Ta2RuCN2 (space group Pm, No. 6) by DFT (PBEsol) → unit cell volume 67.38 Å³, number of formula units Z 1
V8MoW3Ni4 (space group I4/mmm, No. 139) by hybrid DFT (HSE06) → unit cell volume 418.7 Å³, number of atoms in the cell 32
TiTaFeCo (space group F-43m) by r2SCAN+rVV10 → unit cell volume (Z = 4) 219.0 Å³
A7 antimony by PET-OMAD-S (machine-learned potential) → unit cell volume (hexagonal axes, 6 atoms) 178.6 Å³
Pt3CuNiAl3 (space group I4mm, No. 107) by DFT (PBEsol) → unit cell volume (32 atoms) 442.1 Å³, volume per atom 13.82 Å³
MgAl2SnAs4 (space group I-4, No. 82) by r2SCAN+rVV10 → unit cell volume 397.3 Å³, number of atoms in the cell 16
Sr3Au2Ga4 (space group C2/m, No. 12) by PET-OMat-S (machine-learned potential) → unit cell volume (18 atoms) 459.9 Å³, volume per atom 25.55 Å³
LiPb4GdTh6Cl36 (space group P-3) by r2SCAN+rVV10 → unit cell volume (Z = 1) 1448 Å³, volume per atom 30.17 Å³